Computed values

Compound	Space group	Method	Result
Pt-Be compound PtBe	Pm-3m, no. 221	r²SCAN	volume of the unit cell (Z = 1) 22.66 Å³
KLi<sub>5</sub>Se<sub>3</sub> (potassium lithium selenide)	Imm2, no. 44	r²SCAN+rVV10	cell volume V (18 atoms) 368.3 Å³; volume per atom 20.46 Å³
WMo3Se2Te6	P3m1	rVV10	volume of the unit cell 302.8 Å³; number of formula units Z 1
Ga4As3Bi	Pmm2	GGA-PBE	unit cell volume (Z = 1) 208.9 Å³